Computed values

compound; space group; theory; result
Sn4Sb3; C2/m, #12; r2SCAN+rVV10; "volume of the conventional unit cell 402.2 Å³; number of formula units Z 2"
HgPb2I6; P3m1, #156; PBEsol+D3; "volume of the unit cell 325.7 Å³; number of atoms in the cell 9"
Fe2Sr2BaN4; Pnnm, #58; r²SCAN; "unit cell volume 337.0 Å³; number of formula units Z 2; volume per atom 18.72 Å³"
YGa2; P6/mmm; GGA-PBEsol; volume of the unit cell (3 atoms) 60.63 Å³
ZnPtPdLi; I4/mmm, #139; r2SCAN+rVV10; "cell volume 211.0 Å³; number of atoms in the cell 16; volume per atom 13.19 Å³"
V3Fe7O16; Cm, #8; r2SCAN+U; "cell volume 557.4 Å³; number of formula units Z 2; volume per atom 10.72 Å³"
Co3Nb5B10; C2/m, #12; r²SCAN; "unit cell volume (72 atoms) 679.0 Å³; volume per atom 9.430 Å³"
PtNi2; C2/c, #15; r²SCAN; "conventional cell volume 147.8 Å³; number of atoms in the cell 12"
WMoSeS3; Cm, #8; rVV10; "cell volume 462.6 Å³; number of atoms in the cell 24"
cubic dititanium carbide; -; GGA-PBEsol; "unit cell volume 624.5 Å³; number of formula units Z 16; volume per atom 13.01 Å³"
C13H11ClN2OPt; P-1; r2SCAN+rVV10; unit cell volume (58 atoms) 572.5 Å³
GaRbS2; C2/c, #15; GGA-PBE; cell volume V (16 atoms) 490.6 Å³
AuRb5O2Te; P4/mmm, #123; r²SCAN; "unit cell volume 306.4 Å³; number of formula units Z 1; volume per atom 34.04 Å³"
Fe3Co4Ge; P4/mmm; PET-OMat-S (machine-learned potential); "cell volume 93.23 Å³; number of formula units Z 1; volume per atom 11.65 Å³"
AlCu2Pt; R-3m, #166; GGA-PBE; "unit cell volume (hexagonal axes) 321.1 Å³; number of atoms in the cell 24; volume per atom 13.38 Å³"
Ni2Te; Cmcm; r2SCAN+rVV10; "unit cell volume (12 atoms) 207.2 Å³; volume per atom 17.26 Å³"
MgCa3Se4; I4/mmm, #139; HSE; "unit-cell volume 398.2 Å³; number of formula units Z 2"
Al4Si2SeS; I-4, #82; GGA-PBEsol; "volume of the unit cell 359.1 Å³; number of atoms in the cell 16"
AgPd3Ta2; P4mm, #99; MACE-MPA-0 (machine-learned potential); cell volume V (Z = 1) 98.60 Å³
Al6Ag2NiIr; Amm2, #38; PET-OMat-S (machine-learned potential); "cell volume V 301.2 Å³; number of atoms in the cell 20"
CuLi5S3; I-4m2, #119; r²SCAN; conventional cell volume (18 atoms) 267.8 Å³
germanium monoarsenide; P3m1, #156; r2SCAN+D4; "unit-cell volume (4 atoms) 91.92 Å³; volume per atom 22.98 Å³"
ZnCu3Sr3; R3m, #160; r²SCAN; "cell volume (hexagonal axes) 588.4 Å³; number of formula units Z 3"
zirconium oxide; P42/nmc, #137; vdW-DF; unit cell volume (6 atoms) 71.87 Å³
orthorhombic osmium diboride; Pmmn, #59; HSE06+D3; cell volume V (Z = 2) 52.92 Å³
Nd2Ru3Fe3Si4; P2/m; PET-OMat-S (machine-learned potential); "cell volume 187.5 Å³; number of atoms in the cell 12; volume per atom 15.63 Å³"
WMoZr; Imma, #74; GGA-PBEsol; "cell volume 215.4 Å³; number of atoms in the cell 12"
PbCu3; Pmmn, #59; PET-OMat-S (machine-learned potential); "volume of the unit cell 129.0 Å³; number of formula units Z 2"
La6Sb3Se2S; C2/m, #12; HSE; "unit cell volume 748.4 Å³; number of formula units Z 2"
InGa3Se4; Pnma; r2SCAN+rVV10; "cell volume V 815.7 Å³; number of formula units Z 4"
hexagonal barium monoaluminate; P63, #173; r²SCAN; "unit cell volume 832.2 Å³; number of atoms in the cell 56"
Sc2GeSiO7; Cm, #8; GGA-PBEsol; "conventional cell volume 262.2 Å³; number of formula units Z 2"